DFT-LDA run on WFe3 in P4/mmm finished: electronic density of states near the Fermi level (within about 0.2 eV) = 0.759 states/eV per atom, mean Fermi speed = 3.139 10⁵ m/s, near-EF spin polarization = 15.75 %, largest atomic spin magnetic moment = 2.522 μ_B
GGA-PBEsol run on ordered Ge0.25Si0.75 in Cc, #9, -1.5% uniaxial strain parallel to [100] finished: electronic density of states near the Fermi level (within about 0.2 eV) = 0.149 states/eV per atom, total energy per atom referenced to zero strain = 1.903 meV atom⁻¹, σ (uniaxial, tension positive) = -2.224 GPa
DFT-LDA run on CaMgBi in I4/mmm, #139, (100)-oriented surface, film 6.8 angstroms in thickness (remark: doubtful) finished: electronic density of states near the Fermi level (within about 0.2 eV) = 0.470 states/eV per atom
GGA-PBEsol run on V3Mo2 in R-3m finished: electronic density of states near the Fermi level (within about 0.2 eV) = 0.863 states/eV per atom
GGA-PBEsol run on Pd5Cu4 in I4/mmm, +2% biaxial strain in the (100) plane finished: electronic density of states near the Fermi level (within about 0.2 eV) = 0.807 states/eV per atom, total energy per atom referenced to zero strain = 9.042 meV atom⁻¹, mean in-plane normal stress in the tension-positive convention = 5.416 GPa
DFT-LDA run on InZn2Sn in Fm-3m, #225 finished: electronic density of states near the Fermi level (within about 0.2 eV) = 0.415 states/eV per atom
WC run on MgLaCuAu in R3m finished: electronic density of states near the Fermi level (within about 0.2 eV) = 0.665 states/eV per atom, mean Fermi speed = 4.917 10⁵ m/s
HSEsol run on W3Mo4 in I4/mmm, #139 (remark: doubtful) finished: electronic density of states near the Fermi level (within about 0.2 eV) = 0.431 states/eV per atom
r2SCAN meta-GGA run on Zr2PS2 in R-3m, sheet, 1 layer finished: electronic density of states near the Fermi level (within about 0.2 eV) = 0.368 states/eV per atom
mBEEF run on Zr6AlN in R-3, #148 finished: electronic density of states near the Fermi level (within about 0.2 eV) = 0.861 states/eV per atom
rev-vdW-DF2 run on D022 NbAl3, +0.75% shear deformation between [100] and [001] finished: electronic density of states near the Fermi level (within about 0.2 eV) = 0.163 states/eV per atom, mean Fermi speed = 2.881 10⁵ m/s, total energy per atom referenced to zero strain = 0.286 meV atom⁻¹, σ_shear = 0.762 GPa
HSE06 hybrid DFT run on RhPt8 in I4/mmm, #139, -1.5% uniaxial strain parallel to [001] finished: electronic density of states near the Fermi level (within about 0.2 eV) = 1.402 states/eV per atom, total energy per atom referenced to zero strain = 0.720 meV atom⁻¹, σ (uniaxial, tension positive) = -1.265 GPa